Calculated properties

| crystal | symmetry | case | expt. | theory | remark | formation enthalpy [eV atom⁻¹] |
|---|---|---|---|---|---|---|
| AgI | F-43m | - | formation enthalpy = -14.91 kcal/mol (zinc blende (γ)) | r2SCAN+rVV10 | - | -0.2 |
| Ru2FeCr12 | I4/m, no. 87 | - | - | TM | doubtful: it includes the strain energy of another functional's geometry | 0.1 |
| GaPtBa | P2_13, no. 198 | - | - | DFT-r2SCAN | - | -0.9 |
| ordered ZrNbSi0.25Ge0.75 | I4mm, no. 107 | - | - | DFT-r2SCAN | - | -0.8 |
| Mn5Si3-type Zr5Si3 | P63/mcm | - | formation enthalpy = -613 kJ/mol | r2SCAN+D3 | - | -0.9 |
| Hf2OSe | P63/mmc | - | - | SCAN+rVV10 | doubtful: it includes the strain energy of another functional's geometry | -1.6 |
| Pd3Ge | I4/mcm, no. 140 | - | - | r2SCAN+rVV10 | - | -0.4 |
| MgAgK3Cl6 | R-3m, no. 166 | - | - | r2SCAN+rVV10 | - | -1.9 |
| VNbO5 | P-1, no. 2 | - | - | DFT-PBEsol | doubtful: it relaxed to a cell whose proportions differ from the given one's by over 8% | -2.5 |
| Ru4VHf5 | P4/mmm, no. 123 | - | - | DFT-r2SCAN | - | -0.7 |
| AlGa3O3 | C2/m, no. 12 | - | - | DFT-r2SCAN | - | -1.9 |
| Ir2S3 | Pbcn, no. 60 | - | formation enthalpy = -234 kJ/mol | MACE-MPA-0 (a learned potential that was trained on PBE), at its own relaxed structure and not DFT's | - | -0.3 |
| CdCa4O5 | C2/m, no. 12 | - | - | DFT-r2SCAN | - | -2.8 |
| Ni4Hf3As4 | Pm, no. 6 | - | - | DFT-r2SCAN | - | -0.8 |
| PtCoMgSi2 | Amm2, no. 38 | superlattice with a 2 + 2 repeat | - | DFT-PBEsol | - | -0.5 |
| FeZnSn2O6 | R3 | - | - | DFT-PBEsol | - | -1.5 |
| BeZnF4 | I4_1/amd, no. 141 | - | - | PBE0 | - | -2.9 |
| TaNb3AsBi3 | Pmm2 | - | - | DFT-HSE06 | - | 0.0 |
| AlMg2Ge | P2_1/m, no. 11 | - | - | DFT-r2SCAN | - | -0.1 |
| YSO5H | P2_1/c, no. 14 | - | - | DFT-r2SCAN | - | -2.3 |
| Ni2ZrTe3 | P2_1/m, no. 11 | - | - | BEEF-vdW | - | -0.5 |
| CuLaBaTeSe2 | Cmcm, no. 63 | - | - | r2SCAN+rVV10 | - | -1.7 |
| InAuPd4 | C2/m, no. 12 | - | - | DFT-r2SCAN | - | -0.4 |
| Sc3NS2 | P-3m1, no. 164 | - | - | DFT-r2SCAN | - | -2.1 |
| Ti3MnPd2Al3 | P-62m | - | - | DFT-r2SCAN | - | -0.5 |
| TaAlPb2O6 | P4/mmm, no. 123 | - | - | rMS-RPBEl | - | -2.0 |
| NbKSe2 | P6_3/mmc, no. 194 | - | - | MS2 | doubtful: it includes the strain energy of another functional's geometry | -1.1 |
| AlRhCo | F-43m, no. 216 | - | - | SOGGA | - | 0.0 |
| Zn2KI5 | C2, no. 5 | - | - | DFT (LDA) | doubtful: it includes the strain energy of another functional's geometry | -1.0 |
| Sn2Cd13Li2Te16 | P-42m, no. 111 | - | - | r2SCAN+rVV10 | - | -0.5 |
| Au2Ba8S | C2/m, no. 12 | - | - | DFT-r2SCAN | - | -0.7 |
| Ta2La3Y3O14 | C2, no. 5 | - | - | DFT (LDA) | doubtful: it includes the strain energy of another functional's geometry | -3.7 |